| formula | space group | theory | computed band gap [eV] |
|---|---|---|---|
| Cs3Au2I7 | I4/mmm | r2SCAN+rVV10 | 0.00 |